Simulation summary

r2SCAN gives rhombohedral Y₃C (yttrium carbide) [R-3m, No. 166] a maximum ρλ over the transport axes of 78.9 ×10⁻¹⁶ Ω m² and a current spin polarization of 57 %. r2SCAN gives trigonal KTlBaF₆ (potassium thallium barium fluoride) [P-31c, No. 163] a computed E_g (direct) of 4.50 eV and a computed band gap in the presence of spin-orbit coupling of 4.45 eV. r2SCAN+rVV10 with HSE06 band edges gives the Cu₂SiSe₃(010)/Ba₂ZnAs₂(010) heterointerface a valence band discontinuity ΔE_v (positive if higher in the film) of -0.390 eV and a conduction band discontinuity ΔE_c (positive if higher in the film) of -0.0933 eV. HSE06 gives trigonal Ba₃PbTa₂O₉ (barium lead tantalum oxide) [P-3m1, No. 164] (remark: without LO-TO splitting) a maximum zone-center phonon frequency (no LO-TO splitting) of 833 1/cm.